Calculated properties

formula  symmetry  functional  result
Sc3Ag3Te2Se4  C2/m  SCAN+rVV10  unit-cell volume 550.7 Å³; number of atoms in the cell 24
rhombohedral Co3NiSi4  R3  PBEsol  conventional cell volume (hexagonal axes, Z = 3) 256.0 Å³
tetragonal CaCdO2  P4/mmm  r²SCAN  unit-cell volume 53.36 Å³; number of atoms in the cell 4
NiSi2  I4/mcm  WC  unit cell volume 147.8 Å³; number of formula units Z 4
rhombohedral Ga  R-3m  r²SCAN  cell volume (hexagonal axes) 779.9 Å³; number of atoms in the cell 36
tetragonal Ag2GaInTe4  I-4  HSEsol  cell volume V 499.5 Å³; number of formula units Z 2
cubic Nb3W  Pm-3n  PBEsol  unit cell volume 138.6 Å³; number of formula units Z 2
trigonal NbW2  P-3m1  LDA  unit cell volume 47.90 Å³; number of atoms in the cell 3; volume per atom 15.97 Å³
SnGe3  R3m  PET-MAD-S 1.6 (machine-learned potential)  unit cell volume (hexagonal axes) 313.5 Å³; number of atoms in the cell 12
cubic GeRu  Pm-3m  vdW-DF3-opt1  cell volume V 27.07 Å³; number of atoms in the cell 2; volume per atom 13.54 Å³
rhombohedral ordered Cd0.6Hg0.4S0.6Se0.4  R3m  PET-MAD-S 1.6 (machine-learned potential)  unit cell volume (hexagonal axes, 30 atoms) 811.5 Å³; volume per atom 27.05 Å³
Ta3WSeS7  R3m  r2SCAN+rVV10  unit-cell volume (hexagonal axes) 702.0 Å³; number of atoms in the cell 36
CuAu-ordered GaP0.5As0.5  P-4m2  r²SCAN  cell volume 85.82 Å³; number of atoms in the cell 4
CS2  P42/mnm  r2SCAN+rVV10  unit cell volume (6 atoms) 158.5 Å³
tetragonal Au2SiTe4Zn  I-4  HSE06  cell volume V 468.5 Å³; number of formula units Z 2
LaAu2Ge2  I4/mmm  r²SCAN  cell volume V 209.4 Å³; number of atoms in the cell 10
triclinic CuFS  P-1  r²SCAN  unit-cell volume (Z = 2) 84.72 Å³
trigonal CuO  P3221  LDA  unit cell volume (6 atoms) 52.87 Å³
Mo3Bi  I4/mmm  r2SCAN+rVV10  volume of the unit cell 320.2 Å³; number of atoms in the cell 16
FeBi2F8  C2/m  r²SCAN  volume of the unit cell 319.8 Å³; number of atoms in the cell 22; volume per atom 14.53 Å³
rhombohedral MgSb2Sn  R3m  PBEsol  cell volume V (hexagonal axes) 409.6 Å³; number of atoms in the cell 12
E-phase NiSiTi  -  r²SCAN  cell volume V 155.9 Å³; number of atoms in the cell 12
triclinic Al2CaMg2Se6  P1  PET-OMAD-S (machine-learned potential)  unit cell volume 303.2 Å³; number of formula units Z 1
monoclinic Hf3N6Sc2Y  C2/m  PBEsol  cell volume 281.8 Å³; number of formula units Z 2; volume per atom 11.74 Å³
cubic Cl6K2W  Fm-3m  LDA  cell volume 833.2 Å³; number of formula units Z 4; volume per atom 23.14 Å³
TlTe  I4/mcm  r²SCAN  unit cell volume 550.1 Å³; number of formula units Z 8; volume per atom 34.38 Å³
rhombohedral BaHfMn2O6  R3  PBE  unit cell volume (hexagonal axes, 30 atoms) 384.6 Å³
orthorhombic CsKSe3  Cmc21  r2SCAN+rVV10  conventional cell volume 682.8 Å³; number of atoms in the cell 20
orthorhombic BrGeI  Pnma  r2SCAN+rVV10  unit cell volume (Z = 4) 389.0 Å³
tetragonal Br6Cs2MnNa  I4/mmm  r2SCAN+U+rVV10  conventional cell volume 639.6 Å³; number of atoms in the cell 20
rhombohedral Al2As2In3Sb3  R3m  PET-OMat-S (machine-learned potential)  cell volume V (hexagonal axes) 933.5 Å³; number of formula units Z 3
tetragonal In4Li3Ti  P4/mmm  r²SCAN  unit cell volume (8 atoms) 152.2 Å³; volume per atom 19.02 Å³